First-principles data

rhombohedral Ba2PtSe in R-3m by r²SCAN+rVV10 => barium phonon band centre 83 1/cm, platinum phonon band centre 56 1/cm, selenium phonon band centre 111 1/cm
gamma-tricalcium phosphate, p-type conduction by r²SCAN + SOC => (PF/τ)_max (300 K) 20 ×10¹⁰ W/(m K² s), (PF/τ)_max (600 K) 34 ×10¹⁰ W/(m K² s), (PF/τ)_max (900 K) 39 ×10¹⁰ W/(m K² s)
rhombohedral La8As3TeSe4 in R-3m by r²SCAN+rVV10 => interband part of Im ε(ω) at a photon energy of 0.5 eV 24, interband part of Im ε(ω) at a photon energy of 0.75 eV 5.6, interband part of Im ε(ω) at a photon energy of 1 eV 2.1, interband part of Im ε(ω) at a photon energy of 1.25 eV 1.2, interband part of Im ε(ω) at a photon energy of 1.5 eV 0.91, interband part of Im ε(ω) at a photon energy of 2 eV 1.4
K2NaInF6 in Fm-3m by DFT-r2SCAN => energy above the hull (EAH) 10 meV/atom, cohesive energy 4.04 eV atom⁻¹, mass per unit volume 3.52 g/cm3
hexagonal LaPd2Zn3 in P6/mmm by DFT-r2SCAN => absorption cross section per particle volume (C_abs/V) for a small sphere immersed in water, 400 to 700 nm 27 μm²/μm³, absorption cross section per particle volume (C_abs/V) for a small sphere immersed in water, 700 to 1350 nm 3.9 μm²/μm³
rock-salt calcium telluride by revTPSS => shear modulus of a randomly oriented polycrystal 24.9 GPa, E_iso 61.2 GPa, isotropic Poisson's ratio 0.229, C11 87.7 GPa, C12 12.6 GPa, C13 12.6 GPa
orthorhombic YCu6Zn6 in Immm by DFT-r2SCAN => optical reflectivity R at 450 nm 59 %, optical reflectivity R at 550 nm 72 %, optical reflectivity R at 633 nm 76 %, optical reflectivity R at 650 nm 76 %
t-ZrO2 (001)/AlAs (100) by r²SCAN+rVV10 => work per unit area to separate the interface into two free surfaces 1.48 J m⁻², shortest nearest-neighbour distance across the interface 1.78 Å, interface dipole potential -1.59 eV
monoclinic ordered Hf2NiAs0.75P0.25 in Cm by SevenNet-l3i5 (machine-learned potential) => average volume per atom 17 Å³ per atom
tetragonal Cu2AlBSe4 in I-4, under uniaxial strain of +1.5% in the [001] direction by DFT-PBEsol => energy difference ΔE with respect to the unstrained lattice 0.932 meV/atom, axial stress under uniaxial loading (tensile positive) 1.076 GPa
monoclinic SrAgVO4 in P21/m by DFT-r2SCAN => electron DOS effective mass 1.4 m₀, electron effective density of states (Nc) at room temperature 4e+19 cm⁻³, energy separation to the next conduction band 0.25 eV, effective mass of holes 3.5 m₀, density-of-states mass md* for holes 4.9 m₀, Nv at room temperature 2.8e+20 cm⁻³
stibnite antimony trisulfide in Pnma by HSE06+D3(BJ) => calculated maximum gap around the Fermi energy 1.894 eV, calculated energy gap between occupied and unoccupied states 1.894 eV; vs experiment: band gap = 1.7 eV (0 K)
monoclinic PbN3Cl in P21/m, under uniaxial strain of +2.4% in the [001] direction by DFT-PBEsol => lowest zone-center optical phonon frequency (negative if imaginary) 33.01 1/cm, orientationally averaged electronic relative permittivity εr,∞ 5.445, mean long-wavelength refractive index 2.333
monoclinic silicon arsenide, conduction electrons by HSE06 + SOC => (PF/τ)_max (300 K, abs(S) ≥ 100 μV/K) 22 ×10¹⁰ W/(m K² s)
monoclinic MgPdZn11 in C2/m by DFT-r2SCAN => interband part of Im ε(ω) at a photon energy of 0.5 eV 113, interband part of Im ε(ω) at a photon energy of 0.75 eV 98, interband part of Im ε(ω) at a photon energy of 1 eV 67, interband part of Im ε(ω) at a photon energy of 1.25 eV 49, interband part of Im ε(ω) at a photon energy of 1.5 eV 38, interband part of Im ε(ω) at a photon energy of 2 eV 25
hexagonal MgAu4Al2 in P63/mmc by DFT-r2SCAN => enthalpy of formation -0.4 eV atom⁻¹